DFT results

[r2SCAN] Ti2C [P-3m1]: L* = 68, CIELAB red-green coordinate a* = 2, yellowness (b*) = -5, C* = 5
[r2SCAN+rVV10] Bi2Ag2Ba [I4/mmm]: L* = 74, CIELAB red-green coordinate a* = -1, yellowness (b*) = -1, C* = 2
[r2SCAN+rVV10] amorphous hafnium lutetium oxynitride (Hf0.9Lu0.1O0.78N0.78) (remark: a learned potential made the glass; this method failed its lab check; its conductivities tend to be low): AF thermal conductivity at 100 K = 0.429 W/m·K, AF thermal conductivity at 150 K = 0.573 W/m·K, AF thermal conductivity at 200 K = 0.685 W/m·K, AF thermal conductivity at 250 K = 0.768 W/m·K, AF thermal conductivity at 400 K = 0.904 W/m·K, AF thermal conductivity at 500 K = 0.947 W/m·K
[HISS] GaRh2BaAs [I4mm], (100) surface, 6.3 Å thick: work function Φ = 3.77 eV
[r2SCAN] AgMgDy [P-62m]: ρλ along the worst axis = 25.4 ×10⁻¹⁶ Ω m²
[r2SCAN] InHf8 [I4/mmm]: Bader volume averaged over Hf sites = 21.4 Å^3, Bader volume averaged over In sites = 27.8 Å^3
[r2SCAN with HSE06 band edges] Pd3Nb2Se8 [Pbam], Ce-for-Pd substitution, 4g site at (0.14, 0.28, 0) (remark: further charges may be stable): spectral width of the emission at T = 300 K (e⁻ capture, initial q = +2) = 0.23 eV
[HSE06] MoSr4O6 [R-3c]: computed direct band gap = 1.81 eV
[PBEsol] SnSSe, As substituting for S in a sheet, 1 in 12: computed HOMO-LUMO gap = 0.060 eV
[WC] LiSrBi [Pnma], (100) surface, 8.1 Å film (remark: doubtful: it includes the strain energy of another functional's geometry): surface energy σ = 0.82 J/m^2
[r2SCAN+rVV10] PtSr2Sb2 [C2/m]: ΔH_f = -1.05 eV per atom
[rev-vdW-DF2] GaSc3O [Pm-3m]: computed band gap E_g = 0.00 eV
[PBEsol] Ta7Rh23Pt10 [P-6m2], (0001) surface: surface energy σ = 1.59 J/m^2
[r2SCAN] RhPt2Si [Fmmm]: zz component of the Rh electric-field-gradient tensor in its principal axis system = -3.44 ×10²¹ V/m², zz component of the Si electric-field-gradient tensor in its principal axis system = -3.62 ×10²¹ V/m², asymmetry parameter of the electric field gradient at Si = 0.34
[r2SCAN] Ga2Mg2AgNOF12 [Cm]: ΔH_f = -2.63 eV per atom
[r2SCAN+SOC] VTaCu6S8 [P-4m2] (remark: The undoped crystal's own electrons and holes change the coefficient by 10 μV/K or more up to 10¹⁸ per cm³ at 900 K, and the second set's often at heavier doping and lower temperature too. Those values hang on the gap, and on giving electrons and holes the same relaxation time. r2SCAN usually makes a gap too narrow. HSE06 gives these bands a gap of 2.14 eV): intrinsic thermopower at 600 K with a scattering rate proportional to the density of states = 720 uV/K, intrinsic thermopower at 900 K with a scattering rate proportional to the density of states = 559 uV/K